According to HSE, orthorhombic Ga₃AlN₄ (No. 31) has a calculated band gap with spin-orbit coupling of 3.81 eV and an energy above competing phases of 2 meV/atom. In the lab, Al0.25Ga0.75N (alloy) shows an optical gap of 4.2 eV (film, nanostructure, 10 K, approximate absorption edge, waveguide layer in GaN quantum dot heterostructure, photoluminescence excitation). At the HSE level, tetragonal Ag₄TeSe₅ (No. 87) shows a calculated band gap with spin-orbit coupling of 0.00 eV. At the r²SCAN level, tetragonal SrIrGa (No. 129) shows a calculated band gap with spin-orbit coupling of 0.00 eV. According to r²SCAN, tetragonal NbRh₆Sn (No. 123) has a calculated band gap with spin-orbit coupling of 0.00 eV.